Computed values

- intermetallic Mo₂Al₃ in #139: PET-OMAD-S (machine-learned potential) cell volume V 151.5 Å³, number of formula units Z 2, volume per atom 15.15 Å³
- intermetallic AgIr₂Cu₂₁ in #10: HSE06 cell volume V 298.7 Å³, number of formula units Z 1
- SnSi₂O₆ in #21: rigid-ion Morse (force field) unit-cell volume (Z = 2) 302.6 Å³
- intermetallic ZrAu in #221: LDA cell volume 37.98 Å³, number of atoms in the cell 2, volume per atom 18.99 Å³
- In₂Ga₂P₃As in #6: PBEsol volume of the unit cell (8 atoms) 187.0 Å³
- Pd₃BiSe (palladium bismuth selenide) in #74: r²SCAN volume of the unit cell 392.0 Å³, number of atoms in the cell 20
- Zn₄BeS₅ (zinc beryllium sulfide) in #119: HSE06 volume of the conventional unit cell (20 atoms) 375.4 Å³, volume per atom 18.77 Å³
- VSnSe₂Te₂ in #10: r2SCAN+D3(BJ) (remark: not the ground state; doubtful: it relaxed to a cell whose proportions differ from the given one's by over 8%) unit cell volume 160.5 Å³, number of formula units Z 1, volume per atom 26.74 Å³